Calculations on valence-band holes in half-Heusler SnPtTh with HSE06 + SOC yield a Seebeck coefficient at 300 K (doping 1e+18 per cm³) of 526 μV/K, a Seebeck coefficient at 300 K (doping 1e+19 per cm³) of 336 μV/K, a Seebeck coefficient at 300 K (doping 1e+20 per cm³) of 180 μV/K and a Seebeck coefficient at 300 K (doping 1e+21 per cm³) of 60 μV/K.

Calculations on electron transport in MnAgO4 [P21/c, No. 14] with HSE06 + SOC yield a Seebeck coefficient at 300 K (doping 1e+18 per cm³) of -691 μV/K, a Seebeck coefficient at 300 K (doping 1e+19 per cm³) of -492 μV/K, a Seebeck coefficient at 300 K (doping 1e+20 per cm³) of -297 μV/K and a Seebeck coefficient at 300 K (doping 1e+21 per cm³) of -117 μV/K.